Simulation summary

With r2SCAN+U, we obtain for a (101̄)-oriented surface of BaMn₂O(PO₄)₂ in C2 (O termination above O and O) a filled surface states above valence top of 0.54 eV, an empty surface states below conduction bottom of 0.23 eV and a tensile surface stress averaged over directions of 0.8 N/m. Calculations on a (11̄0)-oriented surface of AuSc₃O₆ in P1̄ (half a plane of O termination above O) with DFT (r2SCAN) yield a filled surface states above valence top of 0.47 eV and a tensile surface stress averaged over directions of 1.6 N/m. With DFT (r2SCAN), we obtain for a (213̄0)-oriented surface of Mg₂Sn₃O₈ in P6₃mc (O termination above half a plane of O and Sn₂O₂) a filled surface states above valence top of 0.57 eV, an empty surface states below conduction bottom of 0.52 eV and a tensile surface stress averaged over directions of 0.9 N/m. Calculations on the (10-10) surface of Cs2NaC6N9 in P63/m (ending in N over Cs2C2N2) with DFT (r2SCAN) yield a filled surface states above valence top of 0.20 eV and a tensile surface stress averaged over directions of 0.0 N/m.